First-principles data

According to r²SCAN, YFeGe3 in Cmcm, #63 has a volume of the conventional unit cell (Z = 4) of 357.0 Å³. According to LDA, Ge2O3 in R-3, #148 has a cell volume V (hexagonal axes, Z = 6) of 383.4 Å³. At the PBEsol level, KLaHf2O6 in P4/mmm, #123 shows a cell volume of 135.8 Å³ and a number of atoms in the cell of 10. At the LDA level, Sb2SeTe2 in R3m, #160 shows a unit cell volume (hexagonal axes) of 444.0 Å³ and a number of formula units Z of 3. At the PBE level, CoRu3Si4 in Pm, #6 shows a conventional cell volume of 105.8 Å³ and a number of atoms in the cell of 8. According to rev-vdW-DF2, SnO (tin(II) oxide) in Pmn2_1, #31 has a cell volume V of 76.18 Å³ and a number of atoms in the cell of 4. According to PBE+U, Mn3TlO4 in Fm-3m, #225 has a unit-cell volume (Z = 8) of 908.2 Å³. At the SevenNet-0 (machine-learned potential) level, NbO (niobium(II) oxide) in Pm-3m, #221 shows a cell volume (Z = 3) of 77.52 Å³. According to B3LYP, antifluorite dilithium sulfide in Fm-3m, #225 has a volume of the conventional unit cell (12 atoms) of 187.3 Å³. At the PBE level, VAl3O6 in R3 shows a unit cell volume (hexagonal axes) of 275.2 Å³, a number of formula units Z of 3 and a volume per atom of 9.174 Å³. According to LDA, tetragonal CsPb2Br5 has a unit cell volume (Z = 4) of 992.0 Å³ and a volume per atom of 31.00 Å³. At the PBE level, LiGd2RuO6 in P21/c shows a volume of the conventional unit cell (20 atoms) of 235.8 Å³. At the HISS+SOC level, MgScPt in P2_1/m, #11 shows a conventional cell volume (6 atoms) of 111.2 Å³. According to PBEsol, LaCoC2 in Amm2, #38 has a conventional cell volume (Z = 2) of 105.9 Å³. According to PBEsol+D3(BJ), BaSrGe2O6 in Fm-3m, #225 has a unit-cell volume of 460.5 Å³ and a number of formula units Z of 4. At the r²SCAN level, SrMn6As4 in P-6m2 shows a unit cell volume (11 atoms) of 196.7 Å³ and a volume per atom of 17.88 Å³.